Simulation summary

We ran HSE on ZnBa2SbO6 [No. 166] and found that its maximum magnitude of the atomic-sphere moment μ(O) is 0.27 μ_B and its maximum magnitude of the atomic-sphere moment μ(Zn) is 0.22 μ_B.

When Rb4OsO4 [C2/m] is calculated with HSE, the maximum magnitude of the atomic-sphere moment μ(Os) is 0.85 μ_B and the maximum magnitude of the atomic-sphere moment μ(O) is 0.14 μ_B.

When MnMgKCl5 [No. 15] is calculated with HSE, the maximum magnitude of the atomic-sphere moment μ(Mn) is 4.34 μ_B.

We ran HSE on Ba2SrBiO6 [R-3] and found that its maximum magnitude of the atomic-sphere moment μ(O) is 0.17 μ_B.

When Ni2CaAsN [No. 63] is calculated with HSE, the maximum magnitude of the atomic-sphere moment μ(Ni) is 0.76 μ_B and the maximum magnitude of the atomic-sphere moment μ(N) is 0.45 μ_B.

We ran HSE on CrNa3Rb3Br8 [No. 12] and found that its maximum magnitude of the atomic-sphere moment μ(Cr) is 3.61 μ_B.

When K2NaRuF6 [P21/c] is calculated with HSE, the maximum magnitude of the atomic-sphere moment μ(Ru) is 0.65 μ_B.

When W2CuCaO8 [No. 2] is calculated with HSE, the maximum magnitude of the atomic-sphere moment μ(Cu) is 0.75 μ_B.

We ran HSE on IrMnO4 [No. 14] and found that its maximum magnitude of the atomic-sphere moment μ(Mn) is 2.63 μ_B and its maximum magnitude of the atomic-sphere moment μ(Ir) is 0.41 μ_B.

When NbFeBa4O8 [No. 14] is calculated with HSE, the maximum magnitude of the atomic-sphere moment μ(Fe) is 3.73 μ_B and the maximum magnitude of the atomic-sphere moment μ(O) is 0.21 μ_B.

When Zn3AgF8 [No. 8] is calculated with HSE, the maximum magnitude of the atomic-sphere moment μ(Ag) is 0.59 μ_B and the maximum magnitude of the atomic-sphere moment μ(F) is 0.15 μ_B.

We ran HSE on TiScLi2S4 [No. 10] and found that its maximum magnitude of the atomic-sphere moment μ(Ti) is 0.81 μ_B.

We ran HSE on WScBa2O6 [No. 12] and found that its maximum magnitude of the atomic-sphere moment μ(W) is 0.40 μ_B.

When ZnFeSiO4·H2O [No. 9] is calculated with HSE, the maximum magnitude of the atomic-sphere moment μ(Fe) is 3.45 μ_B.

When UTl2I2Br4 [No. 12] is calculated with HSE, the maximum magnitude of the atomic-sphere moment μ(U) is 1.94 μ_B.

We ran HSE on Cu3Ba2O2Se2 [No. 139] and found that its maximum magnitude of the atomic-sphere moment μ(Cu) is 0.66 μ_B.

We ran HSE on Rb2K2P3 [Cmcm] and found that its maximum magnitude of the atomic-sphere moment μ(P) is 0.14 μ_B.

We ran HSE on Ni2F5 [No. 12] and found that its maximum magnitude of the atomic-sphere moment μ(Ni) is 1.72 μ_B and its maximum magnitude of the atomic-sphere moment μ(F) is 0.11 μ_B.

We ran HSE on Mn4La3SrO12 [No. 229] and found that its maximum magnitude of the atomic-sphere moment μ(Mn) is 3.29 μ_B.

We ran HSE on HgCuNa2Br6 [No. 1] and found that its maximum magnitude of the atomic-sphere moment μ(Cu) is 0.56 μ_B.

When MgZn2MnO4 [I-42m] is calculated with HSE, the maximum magnitude of the atomic-sphere moment μ(Mn) is 4.05 μ_B.

We ran HSE on CoCuNa2F6 [No. 14] and found that its maximum magnitude of the atomic-sphere moment μ(Co) is 2.61 μ_B and its maximum magnitude of the atomic-sphere moment μ(Cu) is 0.82 μ_B.

When Mo2CaO4 [No. 59] is calculated with HSE, the maximum magnitude of the atomic-sphere moment μ(Mo) is 1.56 μ_B.

When IrPdAgO6 [No. 163] is calculated with HSE, the maximum magnitude of the atomic-sphere moment μ(Ir) is 0.99 μ_B, the maximum magnitude of the atomic-sphere moment μ(Ag) is 0.26 μ_B and the maximum magnitude of the atomic-sphere moment μ(O) is 0.12 μ_B.